Zn4AuIr3 in I4/mmm, tetragonal, Mössbauer signal from 193Ir nuclei by DFT-r2SCAN => ⟨δ⟩ relative to Ir metal -1.34 mm/s
Hf2Ir5Ga in Pbam, 193Ir Mössbauer spectrum by DFT-r2SCAN => ⟨δ⟩ relative to Ir metal 0.21 mm/s
LiLa2Ir4Ge3 in P-4m2, 193Ir Mössbauer spectrum by DFT-r2SCAN => ⟨δ⟩ relative to Ir metal 0.36 mm/s
PdIr4Ta5 in P4/mmm, tetragonal, Mössbauer signal from 193Ir nuclei by DFT-r2SCAN => ⟨δ⟩ relative to Ir metal 0.93 mm/s
Y3Ir4Sn4 in Immm, 193Ir Mössbauer spectrum by DFT-r2SCAN => ⟨δ⟩ relative to Ir metal -0.44 mm/s